{"formula": "aluminum nitride", "sg": "P4₂/mnm, no. 136", "case": "Si-for-N substitution", "xc": "r2SCAN with HSE06 band edges", "remark": "further charges may be stable", "unpaired electrons (charge +3)": 0.00, "unpaired electrons (charge 0)": 1, "unpaired electrons (charge -1)": 0.00}
{"formula": "R-3m LiPb(11-20) on I-42m Cu2CdGeTe4(110)", "xc": "r2SCAN+rVV10", "remark": "this method failed a lab check: work of separation", "work of separation [J/m²]": 0.71}
{"formula": "NbWAl", "sg": "I4mm, no. 107", "xc": "PBEsol", "lowest optical phonon at the zone centre (negative if imaginary) [cm⁻¹]": 196.7, "resistivity from phonons at 300 K (in the basal plane) [μΩ cm]": 37.51, "resistivity from phonons at 300 K (along c) [μΩ cm]": 28.86, "electron-phonon coupling constant λ": 0.386, "electrons' mean free path at 300 K [nm]": 5.260}
{"formula": "orthorhombic AlGaN₂(100) [wurtzite (11-20)]/tetragonal Si₃Ge(112) [diamond structure (110)] heterojunction", "xc": "r2SCAN+rVV10 with HSE06 band edges", "valence offset (film less substrate) [eV]": -2.37, "conduction offset (film less substrate) [eV]": 1.20}
{"formula": "K₂OsO₂Cl₄(101) surface", "sg": "I4/mmm, no. 139", "case": "5.4 Å thick film", "xc": "r2SCAN", "surface ionization energy [eV]": 6.4}
{"formula": "Sr₂LaPd₄Ge₄", "sg": "Immm, no. 71", "xc": "r2SCAN", "quadrupole coupling size (La) [MHz]": 20.9, "highest NQR line (La) [MHz]": 4.19}
{"formula": "Ge5F12", "sg": "P21/c", "xc": "r2SCAN+rVV10", "electrons per atom (filled shells, Ge 4s)": 1.5, "band centre from the valence band top (filled shells, Ge 4s) [eV]": -4.03, "electrons per atom (filled shells, Ge 4p)": 0.9, "band centre from the valence band top (filled shells, Ge 4p) [eV]": -3.89, "electrons per atom (filled shells, F 2p)": 5.6, "band centre from the valence band top (filled shells, F 2p) [eV]": -3.97}
{"formula": "AgCuCr₄Se₈", "sg": "F-43m, no. 216", "case": "600 K", "xc": "r2SCAN", "remark": "metallic, and in good metals electrons carry most of the heat; the lattice part leaves out scattering by electrons, so may be too high", "lattice thermal conductivity [W/(m K)]": 2.6, "isotopically pure lattice thermal conductivity [W/(m K)]": 2.6, "lattice thermal conductivity in 100 nm grains [W/(m K)]": 1.8, "lattice thermal diffusivity [mm²/s]": 1.3, "isochoric heat capacity [MJ/(m³ K)]": 1.96, "heat capacity weighted anharmonic linewidth percent of frequency": 2.1}